DFT results

compound  space group  theory  result
orthorhombic iron oxychloride (FeOCl)  Pmmn  r²SCAN+U+rVV10  vibrational free energy (50 K) 53 meV/atom; vibrational free energy (100 K) 51 meV/atom; vibrational free energy (200 K) 39 meV/atom; vibrational free energy (298 K) 19 meV/atom; vibrational free energy (600 K) -82 meV/atom; vibrational free energy (1000 K) -274 meV/atom
orthorhombic manganese orthostannate (Mn2SnO4)  Imma  r²SCAN+U  bulk modulus 144 GPa
NiGe contact on H-terminated diamond(111)  -  r2SCAN  interface energy 0.53 J/m²
tetragonal Cs3MnI5  I4/mcm  r²SCAN+U+rVV10  energy above hull 0.0 meV/atom; density 4.34 g/cm³; formation energy with spin-orbit coupling -1.485 eV/atom